{"formula": "PbZn7(O2)8", "sg": "R-3", "xc": "r2SCANh", "volume of the unit cell (hexagonal axes, 72 atoms) [Å³]": 740.2}
{"formula": "Ta4Pt4SiGe3", "sg": "Cm", "xc": "MACE-MPA-0 (machine-learned potential)", "unit cell volume [Å³]": 396.3, "number of formula units Z": 2}
{"formula": "ZrSn2S4Se2", "sg": "C2/m", "xc": "HSE06+D3", "volume of the conventional unit cell [Å³]": 440.0, "number of atoms in the cell": 18, "volume per atom [Å³]": 24.44}
{"formula": "C13H10N4O", "sg": "P-1", "xc": "r2SCAN+rVV10", "unit cell volume (56 atoms) [Å³]": 517.4}
{"formula": "Rb2MnSnTe4", "sg": "Fddd", "xc": "r2SCAN+rVV10", "unit cell volume (64 atoms) [Å³]": 2486}
{"formula": "Fe6CoRh4Ga", "sg": "P2/m", "xc": "r²SCAN", "unit-cell volume [Å³]": 154.7, "number of atoms in the cell": 12}
{"formula": "nickel(III) phosphate (NiPO4)", "sg": "I4_1md", "xc": "PBEsol", "unit cell volume (Z = 4) [Å³]": 201.8}
{"formula": "Tl3ScO3", "sg": "C2/m", "xc": "r²SCAN", "cell volume V [Å³]": 599.5, "number of formula units Z": 4}